formula & symmetry & method & result \\
\hline
K₃Nb₃Si₂O₁₃ & P6̄2c & DFT (r2SCAN) & gap slope with pressure 26.3 meV/GPa; calculated gap slope with log volume -3.49 eV; calculated least direct gap slope with log volume -3.49 eV; hydrostatic bulk modulus 133 GPa \\
GaCr₅S₈ & Cm & DFT (r2SCAN) & gap slope with pressure -20.7 meV/GPa; calculated gap slope with log volume 1.05 eV; calculated least direct gap slope with log volume 1.54 eV; log moment slope with log volume 0.29; hydrostatic bulk modulus 50.4 GPa \\
breathing pyrochlore CuInCr₄Se₈ & - & DFT (r2SCAN) & gap slope with pressure -14.4 meV/GPa; calculated gap slope with log volume 1.09 eV; calculated least direct gap slope with log volume 1.10 eV; log moment slope with log volume 0.51; hydrostatic bulk modulus 75.5 GPa \\
Gd₃NiAlS₇ & P6₃ & DFT (r2SCAN) & gap slope with pressure -23.0 meV/GPa; calculated gap slope with log volume 1.52 eV; calculated least direct gap slope with log volume 1.09 eV; log moment slope with log volume 0.03; hydrostatic bulk modulus 66.0 GPa \\
NiInTeO₆ & P4₂nm & r²SCAN+U & gap slope with pressure 30.0 meV/GPa; calculated gap slope with log volume -4.95 eV; log moment slope with log volume 2.23; hydrostatic bulk modulus 165 GPa \\
LaTiO₂N (lanthanum titanium oxynitride) & Imma & DFT (r2SCAN) & gap slope with pressure -0.5 meV/GPa; calculated gap slope with log volume 0.11 eV; calculated least direct gap slope with log volume 0.11 eV; hydrostatic bulk modulus 208 GPa \\
Mg₃HgO₄ & Cmmm & DFT (r2SCAN) & gap slope with pressure 17.9 meV/GPa; calculated gap slope with log volume -2.75 eV; calculated least direct gap slope with log volume -4.02 eV; hydrostatic bulk modulus 154 GPa \\
BaP & C2/m & r²SCAN+rVV10 & gap slope with pressure -48.6 meV/GPa; calculated gap slope with log volume 1.91 eV; calculated least direct gap slope with log volume 1.91 eV; hydrostatic bulk modulus 39.3 GPa \\